orthorhombic boron phosphide (Fmm2, orthorhombic); DFT (LDA); volume of the unit cell (Z = 4) 128.7 Å³
monoclinic S$_5$TaV (Pm, monoclinic); DFT-PBEsol; volume of the unit cell 139.7 Å³; number of formula units Z 1
tetragonal HfMgN$_2$ (I4$_1$/amd, tetragonal); rev-vdW-DF2; volume of the unit cell (Z = 4) 179.2 Å³
orthorhombic germanium(IV) sulfide (Fdd2, orthorhombic); PBE+D3; volume of the unit cell 1814 Å³; number of atoms in the cell 72
MgCdHf2O6 (Amm2); DFT-r2SCAN; volume of the unit cell 233.6 Å³; number of formula units Z 2; volume per atom 11.68 Å³
cubic O$_3$RaZr (Pm-3m, cubic); DFT-r2SCAN; volume of the unit cell (5 atoms) 76.50 Å³
trigonal Ni$_2$P$_2$Ta (P-3m1, trigonal); mBEEF; volume of the unit cell (Z = 1) 65.95 Å³; volume per atom 13.19 Å³
hexagonal Sn$_5$Sr (P6/mmm, hexagonal); SOGGA11; volume of the unit cell 179.6 Å³; number of atoms in the cell 6; volume per atom 29.93 Å³
trigonal magnesium telluride (P3m1, trigonal); DFT-r2SCAN; volume of the unit cell 675.8 Å³; number of formula units Z 10
orthorhombic InS$_3$Y (Pnma, orthorhombic); DFT-PBEsol; volume of the unit cell 428.2 Å³; number of atoms in the cell 20; volume per atom 21.41 Å³
tetragonal CaF$_6$Na$_2$Zn (P4/mmm, tetragonal); PET-MAD-S 1.6 (machine-learned potential); volume of the unit cell 148.4 Å³; number of formula units Z 1
bct Sn (I4/mmm); SevenNet-l3i5 (machine-learned potential) (remark: doubtful: it relaxed to a cell whose proportions differ from the given one's by over 8%); volume of the unit cell (2 atoms) 56.01 Å³